Calculations on SrCaP₂ (P-62m) with r2SCAN yield a volume of the unit cell of 314.6 Å³, a number of formula units Z of 3 and a volume per atom of 26.22 Å³.